At the DFT-r2SCAN level, SmCuAl [P-62m, no. 189] shows a unit-cell volume (9 atoms) of 178.1 Å³ and a volume per atom of 19.79 Å³.
At the DFT-r2SCAN level, YPdIn4 [Cmcm, no. 63] shows a volume of the unit cell of 551.0 Å³, a number of formula units Z of 4 and a volume per atom of 22.96 Å³.
At the DFT-PBEsol level, MgCd2SSe2 [Immm, no. 71] shows a cell volume (12 atoms) of 249.9 Å³ and a volume per atom of 20.82 Å³.
At the DFT-r2SCAN level, Sc8O [P-3m1, no. 164] shows a unit cell volume (9 atoms) of 196.3 Å³.